Calculated properties

Li3At2Cl (Imm2) by r2SCAN+rVV10 => a-axis hole effective mass 0.37 m_e, c-axis hole effective mass 2.7 m_e, hole eff. mass (b direction) 4.6 m_e
triclinic C₂₂H₂₈Cl₆O₂Sn₂ (P1̄) by r2SCAN+rVV10 => hole eff. mass (b direction) 2.3 m_e